Simulation summary

Crystal; Space group; Theory; Resistivity at 300 K (a) [μΩ cm]; Resistivity at 300 K (c) [μΩ cm]
tetragonal BaIn4; I4/mmm, tetragonal; DFT-r2SCAN; 21; 59
tetragonal SrNiSn3; I4mm, tetragonal; DFT-r2SCAN; 20; 25